DFT results

formula & symmetry & functional & result \\
\hline
LiMgPdSn-type VFeCoAl & - & r2SCAN meta-GGA & cell volume 188.3 Å³; number of formula units Z 4 \\
Y2CuGe3 & Fmmm & r2SCAN+rVV10 & cell volume (Z = 8) 941.8 Å³; volume per atom 19.62 Å³ \\
MoRu5 & P-62m & r2SCAN meta-GGA & cell volume (6 atoms) 82.92 Å³ \\
CsLi2Bi & P6_3/mmc & r2SCAN+rVV10 & cell volume 267.8 Å³; number of atoms in the cell 8 \\
Ti2WAl2 & P4/mbm & r2SCAN meta-GGA & cell volume 159.6 Å³; number of formula units Z 2 \\
Cu2GeSe3 & Cc & HSE06 hybrid DFT & cell volume (Z = 4) 524.6 Å³ \\
Li5AgSe4 & C2/m & SevenNet-l3i5 (machine-learned potential) & cell volume 458.3 Å³; number of formula units Z 2 \\
La3NiGe2 & Pnma & r2SCAN meta-GGA & cell volume 631.9 Å³; number of formula units Z 4 \\
Si5C4Ge & Cm & HSE06 hybrid DFT & cell volume (20 atoms) 237.5 Å³; volume per atom 11.88 Å³ \\
In5Sn2 & C2/m & DFT (PBEsol) & cell volume (Z = 2) 362.2 Å³; volume per atom 25.87 Å³ \\
Ta2W2Mo & C2/m & DFT-LDA & cell volume (Z = 2) 160.2 Å³; volume per atom 16.02 Å³ \\
CsVO2 & I-42d & r2SCAN+U & cell volume (16 atoms) 302.6 Å³; volume per atom 18.91 Å³ \\